First-principles data

Sr2Pd5Ga4 (space group Fmmm) by r²SCAN (remark: metallic, and in good metals electrons carry most of the heat) -> bulk-to-shear modulus ratio 2.50, v_l 4.22 km s⁻¹, v_t 2.16 km s⁻¹, Debye-averaged speed of sound 2.42 km s⁻¹, Debye temperature T_D 266 K, κ_L,min 0.65 W/mK
film of tetragonal MgF2(110) on hexagonal Si3N4(11-20) by r²SCAN+rVV10 with HSE06 band edges -> VBO (MgF2 − Si3N4) -1.96 eV, CBO (MgF2 − Si3N4) 1.88 eV
InSiO3 (space group P-31m, No. 162), fluorine atom occupying an oxygen lattice site, at the allowed chemical potentials that minimize its formation energy by r²SCAN with HSE06 band edges -> formation energy at the VBM for charge state +1 -1.97 eV, formation energy at the VBM for charge state 0 1.27 eV, formation energy at the VBM for charge state -1 5.26 eV
Ru3CoAgAl4 (space group Fmm2, No. 42), +2.4% equibiaxial strain in (001) by PBEsol (remark: doubtful: the average over energy may be far from the value at the Fermi level itself, and can even change the other way) -> density of states N(E) averaged over approximately E_F ± 0.2 eV 0.785 states/eV per atom
Nb2Rh2In (space group P4/mbm, No. 127) by r²SCAN -> G 62.1 GPa, Young's modulus (Y) 168 GPa, Poisson's ratio ν 0.35, volumetric mass density 9.82 g/cc, bulk modulus of elasticity 192 GPa, Ranganathan–Ostoja-Starzewski anisotropy index 0.31
RbBiCuCl6 (space group C2, No. 5) by HSE06 -> computed direct gap E_g^dir 2.54 eV, computed E_g^SOC 2.44 eV
zinc metagermanate (space group R-3, No. 148), constrained to the ZnSnO3 lattice by r²SCAN -> low-frequency dielectric constant 45.2
NbCoIr (space group P63/mmc, No. 194) by r²SCAN -> largest on-site spin moment (sphere-integrated) 1.09 μB